Crystal	Space group	Functional	Remark	Result
AgNb2B6	P6/mmm	PET-OMAD-S (machine-learned potential)	-	unit cell volume (Z = 1) 84.79 Å³
CdCN<sub>2</sub>	R-3m	r2SCAN+rVV10	-	conventional cell volume (hexagonal axes, 12 atoms) 156.4 Å³
CuAlSi2P4	I-4	r2SCAN	-	unit cell volume 295.4 Å³; number of atoms in the cell 16
α-Ga<sub>4</sub>GeO<sub>8</sub>	-	PBE	-	unit cell volume (26 atoms) 294.6 Å³
rock-salt AgBr	-	PBEsol	-	unit cell volume 182.6 Å³; number of atoms in the cell 8
Ba2CdHgTe4	Pmn21	MACE-MPA-0 (machine-learned potential)	-	unit cell volume (16 atoms) 632.9 Å³
Na2NiO2	P-3m1	PBEsol+U	doubtful	unit cell volume 72.46 Å³; number of atoms in the cell 5
Ba2YTaF12	C222	PET-MAD-S 1.6 (machine-learned potential)	-	unit-cell volume (32 atoms) 494.2 Å³
LiSbS<sub>2</sub>	C2/c	r2SCAN	-	unit-cell volume (Z = 8) 729.3 Å³
Hf<sub>2</sub>ZrTiO<sub>8</sub>	P-42m	r2SCAN	-	volume of the conventional unit cell 128.5 Å³; number of formula units Z 1
ordered Sn<sub>0.25</sub>Ge<sub>0.25</sub>Si<sub>0.5</sub>O<sub>2</sub>	Cmm2	LAK	-	cell volume V (24 atoms) 223.4 Å³; volume per atom 9.309 Å³
Ti<sub>2</sub>NbNi	Cmmm	r2SCAN+rVV10	-	conventional cell volume (8 atoms) 121.7 Å³
K<sub>2</sub>CdCl<sub>4</sub>	C2/m	PBEsol	-	unit cell volume (Z = 2) 374.9 Å³
HfRhP	Pnma	PBEsol	-	conventional cell volume (12 atoms) 176.2 Å³
PBr<sub>4</sub>Cl<sub>3</sub>	P2<sub>1</sub>/m	r2SCAN+D4	-	unit cell volume (Z = 2) 512.3 Å³; volume per atom 32.02 Å³
C<sub>4</sub>H<sub>4</sub>P<sub>8</sub>	P2<sub>1</sub>/c	rVV10	-	unit cell volume 524.6 Å³; number of formula units Z 2